1. monoclinic FLaO3Se (space group P21/m): PBEsol cell volume V (12 atoms) 229.4 Å³, volume per atom 19.11 Å³